First-principles data

| compound | symmetry | case | theory | result |
|---|---|---|---|---|
| CaRu4Sn6 | I-42m, No. 121 | - | r2SCAN meta-GGA | main component V_zz of the EFG tensor at Ca 3.40 ×10²¹ V/m²; quadrupole asymmetry parameter for calcium 0.00; unsigned quadrupole coupling constant (QCC) of Ca 3.35 MHz; highest zero-field quadrupole resonance frequency of the Ca nuclei 0.718 MHz; main component V_zz of the EFG tensor at Ru 5.77 ×10²¹ V/m²; quadrupole asymmetry parameter for ruthenium 0.38 |
| brookite (titania) | - | +4.5% shear strain between [100] and [001] | HSE06 hybrid DFT | frequency of the lowest Γ-point optical mode (negative values denote imaginary frequencies) 110.0 cm^-1 |
| C10H10Br8N2Sn | P-1, No. 2 | - | r²SCAN+rVV10 | Bader volume averaged over N sites 13.3 Å³; Bader volume averaged over H sites 5.1 Å³; Bader volume averaged over Sn sites 14.6 Å³; Bader volume averaged over C sites 10.3 Å³; Bader volume averaged over Br sites 37.1 Å³ |
| NiPdO3 | R-3, No. 148 | - | r²SCAN+U | NN Ni–O separation 1.99 Å; NN Pd–O separation 2.00 Å |
| 2H-YCuO2 | - | W_Cu center, 1 in 8 | DFT (PBEsol) | substitution energy E_sub 3.63 eV |
| Nb3W | Immm, No. 71 | - | HSE06 hybrid DFT | formation energy -0.02 eV atom⁻¹ |
| Cu2HgGeTe2Se2 | C2, No. 5 | Er_Hg center, in the growth that favours it most | r²SCAN+rVV10 with HSE06 band edges | formation energy (E_F = E_g/2) 1.70 eV |
| CaNiGa3 | I4mm, No. 107 | - | r2SCAN meta-GGA | real permittivity ε′ at 633 nm -11; ε_2 at 633 nm 15 |
| GeSi5C6 | P-4m2, No. 115 | - | r²SCAN+rVV10 | ρ_calc 3.74 g/cm3; energy relative to competing phases 62 meV atom⁻¹; atomization energy per atom 6.41 eV atom⁻¹ |
| Sr3Fe2O5(041) surface | Cmmm, No. 65 | terminated by a half layer of O over SrO | r²SCAN+U | calculated band gap at the surface 1.17 eV |
| P6/mmm TiB2(0001) on R-3m Ca2Pt3O8(0001) | - | - | r²SCAN+rVV10 | shortest distance across the interface 2.04 Å |
| Hf4InC2Te | P-6m2, No. 187 | - | r2SCAN meta-GGA | Hf 5d projected DOS at the Fermi level (states/eV per Hf atom) 0.24; In 5s projected DOS at the Fermi level (states/eV per In atom) 0.022; In 5p projected DOS at the Fermi level (states/eV per In atom) 0.087; C 2p projected DOS at the Fermi level (states/eV per C atom) 0.024; Te 5s projected DOS at the Fermi level (states/eV per Te atom) 0.001; Te 5p projected DOS at the Fermi level (states/eV per Te atom) 0.089 |
| NaNbF5 | C2/c | - | HSE06 hybrid DFT | highest Nb on-site moment magnitude within atom-centered spheres 0.46 μ_B |
| C49 hafnium disilicide | - | at 300 K | r2SCAN meta-GGA | cubic anharmonic force as a percentage of the harmonic force at classical thermal displacements 14; % of heat-carrying phonon scattering from 4ph processes 4; coherence contribution to lattice thermal conductivity in percent 1 |
| L12 PtNi3 | - | spins ferromagnetic | HSE06 hybrid DFT | calculated E_gap 0.00 eV |
| Rb2PaUS6 | Fm-3m, No. 225 | - | r²SCAN+rVV10 | Rb 4p PDOS per atom integrated over occupied states 6.0; VBM-referenced center of mass of the occupied Rb 4p partial DOS -10.14 eV; Pa 6d PDOS per atom integrated over occupied states 2.8; Pa 5f PDOS per atom integrated over occupied states 1.7; VBM-referenced center of mass of the occupied Pa 5f partial DOS -1.61 eV; U 6d PDOS per atom integrated over occupied states 2.7 |